{"compound": "Co-Pt-Pd compound CoPtPd2", "space_group": "I-4m2", "method": "DFT (PBEsol)", "remark": "another spin order may be lower", "magnetic moment [μB per formula unit]": 2.89}
{"compound": "KB4N4Cl", "space_group": "P3m1", "method": "r2SCAN meta-GGA", "magnetic moment [μB per formula unit]": 0.00}
{"compound": "Heusler AlVMn2", "method": "DFT-LDA", "magnetic moment [μB per formula unit]": 1.91}
{"compound": "sodium cadmium aluminum oxide NaCd2AlO4", "space_group": "I-42m", "method": "r2SCAN meta-GGA", "magnetic moment [μB per formula unit]": 0.00}
{"compound": "Er3Co2Ga4", "space_group": "P-6", "method": "r2SCAN meta-GGA", "remark": "4f moments left out; the magnetic order is undecided", "magnetic moment [μB per formula unit]": 0.81}
{"compound": "cobalt bismuth oxide CoBi2O6", "space_group": "P1", "method": "r2SCAN meta-GGA", "remark": "another spin order may be lower", "magnetic moment [μB per formula unit]": 1.56}
{"compound": "indium tin iodide InSn3I8", "space_group": "R-3m", "method": "r2SCAN+rVV10", "magnetic moment [μB per formula unit]": 0.00}
{"compound": "Fe2Pt2Ni7", "space_group": "C2/m", "method": "r2SCAN meta-GGA", "remark": "another spin order may be lower", "magnetic moment [μB per formula unit]": 11.80}
{"compound": "Sr2Mn4Si3Ge", "space_group": "Amm2", "method": "DFT (PBEsol)", "remark": "another spin order may be lower", "magnetic moment [μB per formula unit]": 7.71}
{"compound": "Cs2ZrF6", "space_group": "Fm-3m", "method": "DFT (PBE)", "magnetic moment [μB per formula unit]": 0.00}
{"compound": "Co5CuAl4", "space_group": "P4/mmm", "method": "DFT (PBEsol)", "remark": "another spin order may be lower", "magnetic moment [μB per formula unit]": 0.69}
{"compound": "AlGeTe", "space_group": "R-3m", "method": "vdW-DF3-opt2", "magnetic moment [μB per formula unit]": 0.00}